First-principles data

* Bi7SbS12 (space group Pm): PET-OMAD-S+D3(BJ) (machine-learned potential) volume of the conventional unit cell (Z = 1) 456.1 Å³